Calculated properties

orthorhombic silicon diselenide [Ibam], valence-band holes / HSE06 + SOC / thermopower S with 1e+18 carriers/cm³ at 300 K 604 μV/K / thermopower S with 1e+19 carriers/cm³ at 300 K 407 μV/K / thermopower S with 1e+20 carriers/cm³ at 300 K 218 μV/K / thermopower S with 1e+21 carriers/cm³ at 300 K 69 μV/K